Simulation summary

r2SCAN+rVV10 predicts that Rb4Zr6CCl18 (C2/m) has an energy above the convex hull of 0.0 meV per atom, a crystal binding energy relative to isolated atoms of 4.65 eV atom⁻¹ and a ρ_calc of 3.29 g/cm³.

DFT-r2SCAN predicts that TlScCr2O8 (P-3m1) has an energy above the convex hull of 0.0 meV per atom, a crystal binding energy relative to isolated atoms of 5.17 eV atom⁻¹, a ρ_calc of 3.99 g/cm³ and a ΔHf (incl. SOC) of -2.167 eV atom⁻¹.

Experiment gives NiPtF6 (LiSbF6 type, R-3) a density of 6.35 g/cm³ (powder). r2SCAN+U gives NiPtF6 (Fm-3m) an energy above the convex hull of 91 meV per atom, a ρ_calc of 5.06 g/cm³ and a ΔHf (incl. SOC) of -1.788 eV atom⁻¹.

DFT-r2SCAN gives BiB2O4(OH) (P31) an energy above the convex hull of 5 meV per atom, a crystal binding energy relative to isolated atoms of 5.47 eV atom⁻¹, a ρ_calc of 6.00 g/cm³ and a ΔHf (incl. SOC) of -1.948 eV atom⁻¹.

r2SCAN+rVV10 predicts that Cs5AtBr4 (Immm) has an energy above the convex hull of 52 meV per atom, a ρ_calc of 3.99 g/cm³ and a ΔHf (incl. SOC) of -1.895 eV atom⁻¹.

r2SCAN+rVV10 gives Tl4Dy3YS8 (R-3m) (remark: 4f levels left out) an energy above the convex hull of 0.0 meV per atom, a ρ_calc of 6.68 g/cm³ and a ΔHf (incl. SOC) of -1.703 eV atom⁻¹.

r2SCAN+U+rVV10 gives Cs2NiBr5 (I4mm) an energy above the convex hull of 100 meV per atom and a ρ_calc of 4.18 g/cm³.

r2SCAN+rVV10 predicts that Rb3PaSe4 (Cmmm) has an energy above the convex hull of 41 meV per atom, a crystal binding energy relative to isolated atoms of 4.07 eV atom⁻¹, a ρ_calc of 4.80 g/cm³ and a ΔHf (incl. SOC) of -1.556 eV atom⁻¹.